When NbAu3 (space group P4/mmm) is calculated with r²SCAN+rVV10, the magnetization M is 0.00 μB/atom.
When osarsite (OsAsS) (space group P21/c) (temperature: 300) is calculated with Boltzmann equation in r²SCAN+rVV10, the average lattice thermal conductivity at 300 K (r2SCAN+rVV10) is 39.5 W m⁻¹ K⁻¹, the smallest eigenvalue of the κ_L tensor at 300 K (r2SCAN-BTE) is 35.97 W m⁻¹ K⁻¹, the r2SCAN Boltzmann-transport lattice thermal conductivity anisotropy (highest/lowest direction) at 300 K is 1.25, the mean phonon Γ/ω at 300 K (r2SCAN BTE) is 0.29 % and the relative coherence contribution to the lattice thermal conductivity at 300 K (BTE, r2SCAN) is 0.35 %.
We ran r²SCAN with HSE06 band edges on a selenium-site vacancy (V_Se) in ordered Cd0.2Zn0.8Se (space group I-4m2) (site 4f at 0 0.5 0.06, in the growth that favours it most) (remark: further charges may be stable) and found that its charge-state +2 formation energy (E_F at the VB maximum) is -0.38 eV, its charge-state +1 formation energy (E_F at the VB maximum) is 0.79 eV and its charge-state 0 formation energy (E_F at the VB maximum) is 1.36 eV.
We ran DFT (r2SCAN) on Mn2AlSi (space group I4/mmm) and found that its average vibrational frequency of the manganese atoms is 203 cm⁻¹, its average vibrational frequency of the aluminum atoms is 302 cm⁻¹ and its average vibrational frequency of the silicon atoms is 274 cm⁻¹.
We ran r²SCAN with HSE06's shift on melt-quenched amorphous Ti-Nb-O (cation ratio Ti:Nb = 70:30) (remark: a learned potential made the glass) and found that its calculated Tauc optical gap is 4.133 eV and its refractive index at 633 nm is 2.312.
When MnCo2Ni8 (space group C2/m) is calculated with DFT (r2SCAN), the volume scaling exponent of the magnetic moment is 0.55 and the bulk modulus is 205 GPa.
When a neutral vanadium antisite on the iridium site (site 2 of 2) in VMoIr6 (space group P-6m2) (24-atom cell) is calculated with r²SCAN+D3(BJ), the average DOS within approximately ±0.4 eV of the Fermi level is 0.601 states/eV per atom.
When BiMgO3 (space group R3) (at 600 K) is calculated with DFT (r2SCAN), the lattice thermal conductivity is 2.0 W m⁻¹ K⁻¹, the k_L (no isotope scattering) is 2.0 W m⁻¹ K⁻¹, the lattice thermal conductivity κ_L for 100 nm grains is 1.6 W m⁻¹ K⁻¹, the lattice thermal diffusivity (D_lat) is 0.64 mm²/s, the isochoric volumetric heat capacity is 3.10 MJ/(m³ K) and the heat-capacity-weighted anharmonic linewidth-to-frequency ratio in percent is 7.1.
When SrInGe (space group Pnma) is calculated with DFT (r2SCAN), the average interband contribution to Im(ε) in the 800–2500 nm range is 21.
We ran DFT (r2SCAN) on Sr6Os2ON6 (space group R-3) and found that its Sr 4d PDOS at E_F (states/eV/Sr atom) is 0.12, its Os 5d PDOS at E_F (states/eV/Os atom) is 0.95, its O 2p PDOS at E_F (states/eV/O atom) is 0.014 and its N 2p PDOS at E_F (states/eV/N atom) is 0.29.
When Y6Sb3As2Te (space group C2/m) is calculated with r²SCAN+rVV10, the Y 4d PDOS at E_F (states/eV/Y atom) is 0.29, the Sb 5s PDOS at E_F (states/eV/Sb atom) is 0.001, the Sb 5p PDOS at E_F (states/eV/Sb atom) is 0.061, the As 4s PDOS at E_F (states/eV/As atom) is 0.001, the As 4p PDOS at E_F (states/eV/As atom) is 0.044 and the Te 5s PDOS at E_F (states/eV/Te atom) is 0.002.
We ran DFT (LDA) on Al4B2N4AsP (space group Cm) (on the lattice of Ga4B2N4AsP) and found that its orientationally averaged effective hole mass (harmonic average) is 0.437 m_0.